{"compound": "Nb4In3", "space_group": "I4/mmm", "method": "PET-OMat-S (machine-learned potential)", "lowest optical phonon at the zone centre (negative if imaginary) [cm⁻¹]": 72.23}
{"compound": "Ca2ZnGa", "space_group": "Fm-3m, No. 225", "method": "PBEsol", "lowest optical phonon at the zone centre (negative if imaginary) [cm⁻¹]": 77.77, "electron-phonon coupling constant λ": 0.537, "electrons' mean free path at 300 K [nm]": 5.585}